Calculated properties

formula & space group & theory & unit cell volume [Å³] & number of formula units Z & volume per atom [Å³] \\
\hline
CoPdFe & Imm2 & MACE-MPA-0 (machine-learned potential) & 78.65 & 2 & 13.11 \\